First-principles data

## monoclinic CoMnO₄ (space group #15)
r2SCAN+U results
energy above hull: 152 meV/atom
density: 4.66 g/cm³

## cubic Na₆VO₅Br (space group #216)
r2SCAN meta-GGA results
energy above hull: 5 meV/atom
cohesive energy: 4.09 eV/atom
density: 2.66 g/cm³

## tetragonal CsPb₂F₅ (space group #139)
r2SCAN+rVV10 results
energy above hull: 15 meV/atom
cohesive energy: 4.10 eV/atom
density: 7.17 g/cm³
formation energy with spin-orbit coupling: -2.587 eV/atom

## CaCrO2I (space group C2/m)
r2SCAN+U results
energy above hull: 124 meV/atom
density: 4.01 g/cm³
formation energy with spin-orbit coupling: -2.326 eV/atom

## monoclinic Cs₂Ca₃Br₈ (space group #12)
r2SCAN+rVV10 results
energy above hull: 43 meV/atom
cohesive energy: 3.77 eV/atom
density: 3.27 g/cm³

## triclinic C₅H₁₆CrN₂O₄ (space group #2)
r2SCAN+rVV10 results
energy above hull: 122 meV/atom
cohesive energy: 4.15 eV/atom
density: 1.68 g/cm³

## tetragonal yttrium pyrogermanate
r2SCAN meta-GGA results
energy above hull: 8 meV/atom
cohesive energy: 6.11 eV/atom
density: 5.02 g/cm³

## trigonal CsSrSbCl₆ (space group #149)
r2SCAN+rVV10 results
energy above hull: 89 meV/atom
cohesive energy: 3.43 eV/atom
density: 2.77 g/cm³
formation energy with spin-orbit coupling: -1.937 eV/atom